{"compound": "LaAuZn", "space_group": "No. 62", "method": "r2SCAN", "spectral reflectance R(λ) at 450 nm [%]": 50, "spectral reflectance R(λ) at 550 nm [%]": 59, "spectral reflectance R(λ) at 633 nm [%]": 65, "spectral reflectance R(λ) at 650 nm [%]": 66}